- CsYMnTe3 (cesium yttrium manganese telluride) in #63: r²SCAN+rVV10 magnetic moment per atom 0.00 Bohr magnetons per atom
- ScMgZr intermetallic in #129: r²SCAN main component V_zz of the EFG tensor at Sc 0.44 ×10²¹ V/m², η_Q(Sc) 0.00, absolute value of eQV_zz/h at the scandium nucleus 2.32 MHz, highest ν_NQR(Sc) 0.498 MHz, main component V_zz of the EFG tensor at Mg -0.04 ×10²¹ V/m², η_Q(Mg) 0.00
- C2 In1 K1 O6 in #148: r²SCAN formation energy per atom -1.74 eV per atom
- LiBeN (lithium beryllium nitride) in #14, at 600 kelvin: r²SCAN phonon thermal conductivity along the a axis 7.4 W/m-K, lattice thermal conductivity along the b axis 7.3 W/m-K, c-axis phonon thermal conductivity k_ph 13 W/m-K
- ZnBeO2 (zinc beryllium oxide) in #33, (100) face: r²SCAN+rVV10 surface ionization potential (IP) 6.45 eV
- C8H7N9O8 in #2: r²SCAN+rVV10 DOS effective mass m_d* of the conduction band 8.6 m_e, effective density of states in the conduction band at 300 K 6.3e+20 cm^-3, gap to the next-higher conduction band 0.02 eV, hole effective mass 12 m_e, valence band DOS mass 9.6 m_e, effective density of states in the valence band at 300 K 7.4e+20 cm^-3
- KCa2PuO6 (potassium calcium plutonium oxide) in #146: r²SCAN+U mean atomic volume 15.7 Å³ per atom
- Si(001)/TiSi(111) heterointerface with As atoms occupying Si sites, 2D concentration of 1.12×10¹⁴ atoms per cm²: r²SCAN (remark: an idealized interface; this method failed its lab check) n-type Schottky barrier height 0.37 eV, Schottky barrier height for holes 0.41 eV
- Bi2 Po1 Se2 in #160: HSE06 calculated energy gap 0.65 eV
- La2NiAu3Sn4 in P-4m2: r²SCAN perceptual lightness L* 78, a* 1, colour coordinate b* 4, CIELAB chroma 4
- HfSn2PtS8 (hafnium tin platinum sulfide) in #12: HSE06 mean atomic volume 22.8 Å³ per atom
- NH4AlF4 in P42/mbc: r²SCAN+rVV10 and r²SCAN electron Fröhlich coupling constant 3.53, binding energy of the electron polaron 244 meV, electron polaron effective mass 1.2 m_e, average LO phonon energy 66 meV
- Tl2Ni(SO4)2·6H2O in #14: r²SCAN+U and HSE06 total (electronic + ionic) dielectric constant 8.2
- calcium pyrosulfate in #2, holes: r²SCAN + SOC (remark: The holes are so heavy that they may hop rather than move in bands, which the calculation assumes) thermopower at 900 K for a doping level of 1e+18 cm⁻³ 856 μV/K, thermopower at 900 K for a doping level of 1e+19 cm⁻³ 658 μV/K, thermopower at 900 K for a doping level of 1e+20 cm⁻³ 460 μV/K, thermopower at 900 K for a doping level of 1e+21 cm⁻³ 263 μV/K
- MgCd2Zn2O5 (magnesium cadmium zinc oxide) in #119, -1.6% isotropic strain within the (001) plane: SCAN+rVV10 E(ε) − E(0) 1.478 meV/atom, mean in-plane stress (negative in compression) -1.250 GPa
- CuZnPu2O8 (copper zinc plutonium oxide) in #65: r²SCAN net magnetization 0.24 T
- Ba1 P2 Se8 Sn1 in #147: r²SCAN+rVV10 incompressibility 34 GPa
- In4Se3 in Pnnm, Sb on Se's site, site 4g at 0.35 0.1 0, in the growth that favours it most: r²SCAN+rVV10 with HSE06 band edges E_f(q = +1, E_F = E_VBM) 1.03 eV, E_f(q = 0, E_F = E_VBM) 0.94 eV, E_f(q = -1, E_F = E_VBM) 0.94 eV
- kesterite-type CZTSe: r²SCAN mean vibrational wavenumber of the Cu sublattice 117 cm⁻¹, mean vibrational wavenumber of the Zn sublattice 141 cm⁻¹, mean vibrational wavenumber of the Sn sublattice 137 cm⁻¹, mean vibrational wavenumber of the Se sublattice 155 cm⁻¹
- BiPt4Te8 in R-3m: r²SCAN+rVV10 density of states at the Fermi level with spin-orbit coupling 0.38 per eV per atom
- Br6 Cl2 In2 Mn1 in #12: r²SCAN+U+rVV10 maximum spin moment within an atomic sphere 4.51 μB
- As1 H1 Hg1 O5 Zn1 in #62: r²SCAN + SOC energy separation of the spin-split valence bands 0.00 meV, valence-band spin-splitting strength α_v 0.00 eV Å, conduction-band spin splitting 0.00 meV, spin-splitting parameter α of the conduction band 0.00 eV Å
- Hf2MnIr intermetallic in #123, (110) face, slab thickness = 11.2 Å: BEEF-vdW work function 4.37 eV
- La3SbN2 in Pmmn: r²SCAN shear elastic modulus 30.9 GPa, Young's modulus of elasticity 80.8 GPa, Poisson's ratio 0.31, volumetric mass density 6.37 g/cc, inverse volume compressibility 67.5 GPa, universal elastic anisotropy index 0.91